{"formula": "tetragonal intermetallic ScRuSn", "sg": "I4/mmm, tetragonal", "case": "Sn-119 Mossbauer data", "xc": "r²SCAN", "tin isomer shift referenced to SnO2 or CaSnO3 [mm/s]": 1.75, "quadrupole splitting (QS) at the Sn site [mm/s]": 0.12, "EFG Vzz (Sn) [×10²¹ V/m²]": -1.49, "EFG asymmetry (Sn)": 0.00}
{"formula": "monoclinic SnWF6 (tin tungsten fluoride)", "sg": "C2/c, monoclinic", "case": "Sn-119 Mossbauer data", "xc": "r²SCAN", "tin isomer shift referenced to SnO2 or CaSnO3 [mm/s]": 3.98, "quadrupole splitting (QS) at the Sn site [mm/s]": 1.31, "EFG Vzz (Sn) [×10²¹ V/m²]": -15.6, "EFG asymmetry (Sn)": 0.28}
{"formula": "USn2F8", "sg": "C2/m", "case": "119Sn Mössbauer spectrum", "xc": "r²SCAN+rVV10", "tin isomer shift referenced to SnO2 or CaSnO3 [mm/s]": 4.30, "quadrupole splitting (QS) at the Sn site [mm/s]": 1.56, "EFG Vzz (Sn) [×10²¹ V/m²]": -18.5, "EFG asymmetry (Sn)": 0.34}
{"formula": "trigonal SnAs4Se7", "sg": "P-3m1, trigonal", "case": "Sn-119 Mossbauer data", "xc": "r²SCAN+rVV10", "tin isomer shift referenced to SnO2 or CaSnO3 [mm/s]": 3.54, "quadrupole splitting (QS) at the Sn site [mm/s]": 0.11, "EFG Vzz (Sn) [×10²¹ V/m²]": -1.27, "EFG asymmetry (Sn)": 0.00}
{"formula": "AgBiSnTe3", "sg": "P21/m", "case": "119Sn Mössbauer spectrum", "xc": "r²SCAN+rVV10", "tin isomer shift referenced to SnO2 or CaSnO3 [mm/s]": 3.59, "quadrupole splitting (QS) at the Sn site [mm/s]": -0.54, "EFG Vzz (Sn) [×10²¹ V/m²]": 6.40, "EFG asymmetry (Sn)": 0.24}
{"formula": "orthorhombic intermetallic Ba4Ga3Sn", "sg": "Pmm2, orthorhombic", "case": "Sn-119 Mossbauer data", "xc": "r²SCAN", "tin isomer shift referenced to SnO2 or CaSnO3 [mm/s]": 1.94, "quadrupole splitting (QS) at the Sn site [mm/s]": 0.83, "EFG Vzz (Sn) [×10²¹ V/m²]": -8.80, "EFG asymmetry (Sn)": 0.92}
{"formula": "tetragonal Sr2Cu4SnGe3 (strontium copper tin germanide)", "sg": "P-4m2, tetragonal", "case": "Sn-119 Mossbauer data", "xc": "r²SCAN", "tin isomer shift referenced to SnO2 or CaSnO3 [mm/s]": 1.99, "quadrupole splitting (QS) at the Sn site [mm/s]": 1.52, "EFG Vzz (Sn) [×10²¹ V/m²]": -18.4, "EFG asymmetry (Sn)": 0.00}
{"formula": "triclinic C12H8MnN2Se3Sn", "sg": "P-1, triclinic", "case": "Sn-119 Mossbauer data", "xc": "r²SCAN+rVV10", "tin isomer shift referenced to SnO2 or CaSnO3 [mm/s]": 1.53, "quadrupole splitting (QS) at the Sn site [mm/s]": -0.74, "EFG Vzz (Sn) [×10²¹ V/m²]": 7.82, "EFG asymmetry (Sn)": 0.95}
{"formula": "rhombohedral intermetallic YAu4Sn2", "sg": "R-3m, rhombohedral", "case": "Sn-119 Mossbauer data", "xc": "r²SCAN", "tin isomer shift referenced to SnO2 or CaSnO3 [mm/s]": 1.80, "quadrupole splitting (QS) at the Sn site [mm/s]": 0.04}
{"formula": "hexagonal Ti4SnBiN2 (titanium tin bismuth nitride)", "sg": "P-6m2, hexagonal", "case": "Sn-119 Mossbauer data", "xc": "r²SCAN", "tin isomer shift referenced to SnO2 or CaSnO3 [mm/s]": 2.06, "quadrupole splitting (QS) at the Sn site [mm/s]": 2.42, "EFG Vzz (Sn) [×10²¹ V/m²]": -29.2, "EFG asymmetry (Sn)": 0.00}
{"formula": "monoclinic Cs2SnSe2S", "sg": "C2/m, monoclinic", "case": "Sn-119 Mossbauer data", "xc": "r²SCAN+rVV10", "tin isomer shift referenced to SnO2 or CaSnO3 [mm/s]": 1.43, "quadrupole splitting (QS) at the Sn site [mm/s]": 1.20, "EFG Vzz (Sn) [×10²¹ V/m²]": -12.9, "EFG asymmetry (Sn)": 0.90}
{"formula": "tetragonal intermetallic Y2Pd4Ga3Sn", "sg": "P-4m2, tetragonal", "case": "Sn-119 Mossbauer data", "xc": "r²SCAN", "tin isomer shift referenced to SnO2 or CaSnO3 [mm/s]": 1.62, "quadrupole splitting (QS) at the Sn site [mm/s]": 0.81, "EFG Vzz (Sn) [×10²¹ V/m²]": -9.74, "EFG asymmetry (Sn)": 0.00}